DFT (r2SCAN) gives K3Cd2PtO6 (C2/m) a unit cell volume of 345.8 Å³ and a number of formula units Z of 2.
hybrid DFT (HSE06) predicts that cadmium diphosphide (I4122) has a unit cell volume of 269.4 Å³, a number of atoms in the cell of 12 and a volume per atom of 22.45 Å³.